Computed values

Calculations on Zn2SSe (11-20) (P3m1) (5.8 Å thick) with HSE06@PBE yield a surface EA of 3.16 eV.